crystal  symmetry  method  remark  result
MnTiO2Br2  Pmm2  TPSS  another spin order may be lower  total magnetic moment 5.01 μB/formula unit
Y₄Sc₂O₉  C2/m  PBE  -  total magnetic moment 0.00 μB per formula unit
V₃WAl₂C₂  P3m1  r2SCAN  -  magnetic moment 0.00 μB/formula unit
MnFePt₃Ni₃  P4̄m2  WC  another spin order may be lower  net magnetic moment 9.48 μB per formula unit
SnSiP₂  P2₁2₁2₁  r2SCAN+rVV10  -  total magnetic moment 0.00 μB/formula unit
BaLaMnO₄  I4mm  optB88-vdW  -  total magnetic moment per formula unit 3.99 μB
HfTaCo2SnBi  P-4m2  r2SCAN  -  total spin moment 0.00 μB per formula unit
SmGa₂Al₂  I4/mmm  r2SCAN  4f moments left out  net magnetic moment 0.00 μB/formula unit
WCo6Al5  Cmmm  r2SCAN  -  magnetic moment 0.00 μB per formula unit
YMoAlC  Amm2  r2SCAN  the magnetic order is undecided  magnetic moment per formula unit 0.2 μB
Fe₁₃CoIr₂  P4/mmm  PBEsol  another spin order may be lower  magnetic moment 35.00 μB/formula unit
CaVAs2O8  C2/m  r2SCAN  other calculations of this phase find no net moment  total magnetic moment per formula unit 1.00 μB
FeCo₄ZnO₈  R3m  PBEsol  another spin order may be lower  net magnetic moment 4.00 μB per formula unit
ScBe2C2  P-3m1  PBE  -  total magnetic moment per formula unit 0.00 μB
TlHg₄F₅  Cm  PBE  -  total spin moment 0.00 μB/formula unit
RbAu₂Br₅Cl₂  C2/c  r2SCAN+rVV10  -  net magnetic moment 0.00 μB/formula unit